DFT results

triclinic BaV3O8 in P-1, #2 | HSE06 | computed bandgap energy: 2.66 eV
tetragonal CsTlPbBi2 in I-4m2, #119 | r²SCAN+rVV10 | computed bandgap energy: 0.00 eV
monoclinic IrAgCu3 in Cm, #8, (001) biaxial strain, ε = +1.2% | HSE12s | computed bandgap energy: 0.00 eV
cubic BiPdS in P213, #198 | HSE06 | computed bandgap energy: 0.00 eV
La5Zn in P4/mmm | r2SCAN | computed bandgap energy: 0.00 eV
monoclinic BaSO3 in P21/m, #11 | HSE06 | computed bandgap energy: 5.90 eV
Ba3InRu2O9 in P63/mmc | HSE06 | computed bandgap energy: 1.57 eV
rhombohedral Ag8SF6 in R-3, #148, (10-10) biaxial strain, ε = +1% | r2SCAN | computed bandgap energy: 0.32 eV
Co3Au in P3 | r2SCAN | computed bandgap energy: 0.00 eV
monoclinic Sr2CdRhO6 in P21/c, #14 | HSE06 | computed bandgap energy: 1.56 eV
tetragonal VMo4Cr in P4/mmm, #123 | r2SCAN | computed bandgap energy: 0.00 eV
AgInSe1.5Te0.5 in I-42d, #122, substitutionally disordered alloy | HSE06 | computed bandgap energy: 0.89 eV
orthorhombic ordered HfSTe0.5Se0.5 in Imm2, #44 | r2SCAN | computed bandgap energy: 0.00 eV
monoclinic HgIn4I2Cl2 in C2/m, #12 | HSE06 | computed bandgap energy: 0.25 eV
BaLa2NiO5 in Immm | HSE06 | computed bandgap energy: 3.52 eV
monoclinic CrPS3 in C2/m, #12 | HSE06 | computed bandgap energy: 0.00 eV